Computed values

1. Ba3GeCl2 (space group Immm): r²SCAN+rVV10 energy above hull 21 meV/atom, cohesive energy 4.05 eV/atom, states at Fermi level 0.16 per eV per atom, unenhanced Sommerfeld coefficient 2.22 mJ/(mol K²), density 4.33 g/cm³
2. YMgCu4 (space group F-43m): DFT (r2SCAN) isochoric heat capacity (50 K) 41.4 J/(mol K), isochoric heat capacity (100 K) 97.8 J/(mol K), isochoric heat capacity (200 K) 133.2 J/(mol K), isochoric heat capacity (298 K) 141.6 J/(mol K), isochoric heat capacity (600 K) 147.6 J/(mol K), isochoric heat capacity (1000 K) 148.8 J/(mol K)
3. TaNb12Rh3 (space group Pmmm): DFT (r2SCAN) energy above hull 16 meV/atom, cohesive energy 6.57 eV/atom, states at Fermi level 0.86 per eV per atom, unenhanced Sommerfeld coefficient 32.5 mJ/(mol K²), density 9.58 g/cm³, formation energy with spin-orbit coupling -0.235 eV/atom
4. Ag6In2Sn (space group P-1): DFT (r2SCAN) energy above hull 42 meV/atom, cohesive energy 2.81 eV/atom, states at Fermi level 0.25 per eV per atom, unenhanced Sommerfeld coefficient 5.40 mJ/(mol K²), density 9.58 g/cm³, formation energy with spin-orbit coupling -0.006 eV/atom
5. a-SiO2–CaO (75 mol% SiO2, 25 mol% CaO): r²SCAN+rVV10 (remark: a learned potential made the glass) vibrational entropy at 300 K 1.86 k_B per atom, zero-point energy 95.6 meV/atom
6. Ni8PtGe2 (space group Immm): DFT (r2SCAN) energy above hull 80 meV/atom, cohesive energy 4.73 eV/atom, states at Fermi level 0.85 per eV per atom, unenhanced Sommerfeld coefficient 22.0 mJ/(mol K²), density 10.34 g/cm³, formation energy with spin-orbit coupling -0.129 eV/atom
7. YPt2Au3 (space group Imm2): DFT (r2SCAN) energy above hull 7 meV/atom, cohesive energy 4.94 eV/atom, states at Fermi level 0.26 per eV per atom, unenhanced Sommerfeld coefficient 3.72 mJ/(mol K²), density 15.95 g/cm³, formation energy with spin-orbit coupling -0.638 eV/atom
8. Sr2InF7 (space group P2_1/c): DFT (r2SCAN) vibrational entropy (50 K) 20 J/(mol K), vibrational entropy (100 K) 73 J/(mol K), vibrational entropy (200 K) 180 J/(mol K), vibrational entropy (298 K) 263 J/(mol K), vibrational entropy (600 K) 426 J/(mol K), vibrational entropy (1000 K) 550 J/(mol K)
9. Ni3PtSi2 (space group P4mm): DFT (r2SCAN) energy above hull 30 meV/atom, cohesive energy 5.39 eV/atom, states at Fermi level 0.16 per eV per atom, unenhanced Sommerfeld coefficient 2.34 mJ/(mol K²), density 9.85 g/cm³, formation energy with spin-orbit coupling -0.552 eV/atom
10. ErFeC2 (space group Amm2): PBEsol+DMFT electronic heat capacity coefficient γ 11.840 mJ/(mol K²)
11. Zr2NiRh (space group P2_1/m): DFT (r2SCAN) energy above hull 12 meV/atom, cohesive energy 6.02 eV/atom, states at Fermi level 0.76 per eV per atom, unenhanced Sommerfeld coefficient 7.12 mJ/(mol K²), density 8.23 g/cm³
12. NaTiSi2O6 (space group P-1): r²SCAN+U isochoric heat capacity (50 K) 16 J/(mol K), isochoric heat capacity (100 K) 59 J/(mol K), isochoric heat capacity (200 K) 127 J/(mol K), isochoric heat capacity (298 K) 166 J/(mol K), isochoric heat capacity (600 K) 219 J/(mol K), isochoric heat capacity (1000 K) 237 J/(mol K)
13. Ni2PuO6 (space group Pnnm): r²SCAN+U energy above hull 127 meV/atom, states at Fermi level 0.30 per eV per atom, unenhanced Sommerfeld coefficient 6.39 mJ/(mol K²), density 7.48 g/cm³, formation energy with spin-orbit coupling -1.727 eV/atom
14. Ta2W2B (space group Cmcm): a learned potential, harmonic, at constant volume, on a structure that the potential relaxed and DFT didn't harmonic heat capacity at 298 K by a learned potential 108.0 J/(mol K)
15. TiAl3-type Pd3In: PBEsol+DMFT electronic heat capacity coefficient γ 2.904 mJ/(mol K²)
16. NbIn2 (space group P4/mmm): DFT (r2SCAN) energy above hull 37 meV/atom, cohesive energy 3.84 eV/atom, states at Fermi level 0.33 per eV per atom, unenhanced Sommerfeld coefficient 2.34 mJ/(mol K²), density 8.26 g/cm³
17. ordered ZnGa1.5Al3.5 (space group P2/m): DFT (r2SCAN) energy above hull 114 meV/atom, cohesive energy 2.94 eV/atom, states at Fermi level 0.33 per eV per atom, unenhanced Sommerfeld coefficient 4.74 mJ/(mol K²), density 4.41 g/cm³
18. Ta3Co5B2 (space group P4/mbm): DFT (r2SCAN) energy above hull 39 meV/atom, cohesive energy 6.36 eV/atom, states at Fermi level 0.26 per eV per atom, unenhanced Sommerfeld coefficient 6.2 mJ/(mol K²), density 12.4 g/cm³, formation energy with spin-orbit coupling -0.373 eV/atom
19. ZrNi5Si (space group P4/mmm): DFT (r2SCAN) energy above hull 112 meV/atom, cohesive energy 5.20 eV/atom, states at Fermi level 0.28 per eV per atom, unenhanced Sommerfeld coefficient 4.55 mJ/(mol K²), density 7.80 g/cm³
20. Mo2Rh3Pt3 (space group P-6m2): DFT (r2SCAN) energy above hull 61 meV/atom, cohesive energy 5.82 eV/atom, states at Fermi level 1.16 per eV per atom, unenhanced Sommerfeld coefficient 21.92 mJ/(mol K²), density 15.41 g/cm³, formation energy with spin-orbit coupling -0.241 eV/atom
21. Mn2Fe2Co (space group R3m): PBEsol+DMFT electronic heat capacity coefficient γ 32.785 mJ/(mol K²)
22. Ba2AgSb (space group Fm-3m): r²SCAN+rVV10 isochoric heat capacity (50 K) 71.2 J/(mol K), isochoric heat capacity (100 K) 90.8 J/(mol K), isochoric heat capacity (200 K) 97.6 J/(mol K), isochoric heat capacity (298 K) 98.8 J/(mol K), isochoric heat capacity (600 K) 99.6 J/(mol K), isochoric heat capacity (1000 K) 99.6 J/(mol K)
23. GaIn2As2Sb (space group I-4m2): PET-OMAD-S (machine-learned potential) lowest optical phonon at the zone centre (negative if imaginary) 39.92 cm⁻¹, mean linear thermal expansion coefficient at 300 K 5.743 10⁻⁶/K, mean Grüneisen parameter at 300 K 0.607, heat capacity at constant pressure at 300 K 143.52 J/(mol K), entropy at 298.15 K 237.78 J/(mol K)
24. TiTa2W3 (space group P4/mmm): PBEsol+DMFT electronic heat capacity coefficient γ 15.720 mJ/(mol K²)
25. Fe3PtAl4 (space group P4/mmm): DFT (r2SCAN) energy above hull 74 meV/atom, cohesive energy 4.69 eV/atom, states at Fermi level 0.42 per eV per atom, unenhanced Sommerfeld coefficient 8.00 mJ/(mol K²), density 7.63 g/cm³, formation energy with spin-orbit coupling -0.428 eV/atom
26. Ba2VS3F2 (space group Pnma): DFT (r2SCAN) vibrational entropy (50 K) 28.8 J/(mol K), vibrational entropy (100 K) 88.0 J/(mol K), vibrational entropy (200 K) 188.0 J/(mol K), vibrational entropy (298 K) 257.6 J/(mol K), vibrational entropy (600 K) 390.4 J/(mol K), vibrational entropy (1000 K) 490.4 J/(mol K)
27. ZrTi2Ga4 (space group I4/mmm): r²SCAN, quasi-harmonic to first order, at constant pressure, with the electrons' part, if any heat capacity at constant pressure at 300 K by r2SCAN 168.7 J/(mol K)
28. Zr5FeSb2 (space group I4/mcm): DFT (r2SCAN) energy above hull 25 meV/atom, cohesive energy 5.35 eV/atom, states at Fermi level 0.81 per eV per atom, unenhanced Sommerfeld coefficient 15.28 mJ/(mol K²), density 7.37 g/cm³, formation energy with spin-orbit coupling -0.577 eV/atom
29. Zr3RhCu2 (space group P4/mmm): DFT (r2SCAN) energy above hull 64 meV/atom, cohesive energy 5.40 eV/atom, states at Fermi level 0.77 per eV per atom, unenhanced Sommerfeld coefficient 10.86 mJ/(mol K²), density 8.01 g/cm³
30. Hf2TiS2Se4 (space group P3m1), biaxially strained by -4.5% in the (0001) plane: PBEsol+DMFT electronic heat capacity coefficient γ 3.546 mJ/(mol K²)
31. FePd2Se2 (space group Ibam), uniaxial strain ∥ [010]: -2.4%: PBEsol+DMFT electronic heat capacity coefficient γ 8.160 mJ/(mol K²)
32. YIn(BO3)2 (space group R-3): DFT (r2SCAN) isochoric heat capacity (50 K) 22 J/(mol K), isochoric heat capacity (100 K) 66 J/(mol K), isochoric heat capacity (200 K) 125 J/(mol K), isochoric heat capacity (298 K) 160 J/(mol K), isochoric heat capacity (600 K) 212 J/(mol K), isochoric heat capacity (1000 K) 234 J/(mol K)